| crystal | space group | system | theory | remark | result |
|---|---|---|---|---|---|
| LuLaBa₃S₆ | No. 167 | - | r²SCAN+rVV10 | - | magnitude of e²qQ/h at the La site 88.7 MHz; maximum lanthanum nuclear quadrupole resonance (NQR) frequency 19.0 MHz; V_zz at the Lu nucleus -4.84 ×10²¹ V/m²; η_Q(Lu) 0.00; magnitude of e²qQ/h at the Lu site 409 MHz; maximum lutetium nuclear quadrupole resonance (NQR) frequency 87.6 MHz |
| PmAgCsCl₅ | No. 15 | - | HSE06 | 4f levels left out | theoretical energy gap 4.69 eV |
| HfY₄C₃N₂ | No. 8 | - | PET-OMat-S (machine-learned potential) | - | maximum zone-centre vibrational frequency of the computational cell 506.7 cm-1; ΔE_mix vs. I4/m Y₄HfN₅ and I4/m Y₄HfC₅ -4.862 meV per atom |
| ZrNb5C6 | C2/m | - | phonons alone in r²SCAN, at 300 K | - | electron MFP at room temperature (r²SCAN, incl. SOC correction if any) 3.5 nm; phonon-limited electrical resistivity at room temperature 28.51 μΩ·cm |
| K5AgCl6 | C2/m | - | r²SCAN+rVV10 | - | [101̄] hole mass 7.6 m₀; [101] hole mass 28 m₀ |
| EuLi₂GeS₄ | No. 121 | - | optB86b-vdW | - | magnetization M 0.87 μB per atom |
| CrCdCs₂Cl₆ | No. 139 | - | r²SCAN+U+rVV10 | - | site-resolved magnetic moment (Cr) 3.45 Bohr magnetons |
| BiSrF₇ | No. 11 | holes | r²SCAN + SOC | The holes are so heavy that they may hop rather than move in bands, which the calculation assumes | thermopower at 900 K for a doping level of 1e+18 cm⁻³ 866 μV/K; thermopower at 900 K for a doping level of 1e+19 cm⁻³ 667 μV/K; thermopower at 900 K for a doping level of 1e+20 cm⁻³ 469 μV/K; thermopower at 900 K for a doping level of 1e+21 cm⁻³ 274 μV/K |
| Mg2Sn2As3P | C2 | interstitial H, in the growth that favours it most | r²SCAN+rVV10 with HSE06 band edges | - | formation energy with the Fermi level at midgap 1.34 eV |
| GaLi₈ | No. 139 | - | r2SCAN | doubtful | density of states within about 0.2 eV of the Fermi energy 0.370 states/eV per atom |
| aragonite-type AmBO₃ | - | - | r2SCAN | - | V_zz at the B nucleus 2.72 ×10²¹ V/m²; η_Q(B) 0.11; magnitude of e²qQ/h at the B site 2.67 MHz; maximum boron nuclear quadrupole resonance (NQR) frequency 1.34 MHz |
| Mg5Pd6Sn | Cmmm | - | r2SCAN | - | λ_dip (reflectance) 410 nm; minimum reflectance of the dip 38 % |
| MoVNaKO₆ | No. 129 | (001) face | r2SCAN | - | electron work function 2.28 eV |
| MnNdSbO | No. 129 | evaluated at temperature T = 600 K | r2SCAN | - | lattice thermal conductivity κ_L in the a direction 3.6 W/m-K; κ_L along b 3.6 W/m-K; LTC along the c-axis 1.5 W/m-K |
| Na2InVF8 | Cmmm | - | r²SCAN+U | - | energy above the convex hull 20 meV per atom; theoretical density 3.72 g/cm³ |
| Pnnm PtO₂(010)/F4̄3m ZnTe(110) heterojunction | - | - | r²SCAN+rVV10 with HSE06 band edges | - | valence band lineup (PtO₂ measured from ZnTe) -1.06 eV; conduction band lineup (PtO₂ measured from ZnTe) -0.982 eV |